Simulation summary

## Sc4HfIr5 in P4/mmm
DFT-r2SCAN results
plasma frequency ω_p: 5.08 eV
v_F,rms: 7.59 ×10⁵ m/s
ρλ: 15.3 ×10⁻¹⁶ Ω m²
minimum plasma energy ħω_p: 3.30 eV
largest principal plasma frequency: 7.46 eV
product of resistivity and electron mean free path along the most favourable axis: 7.46 ×10⁻¹⁶ Ω m²

## Ta5Nb3 in Im-3m
rev-vdW-DF2 results
remark: doubtful
electronic DOS in a window of about ±0.2 eV centered on the Fermi energy: 1.463 states/eV per atom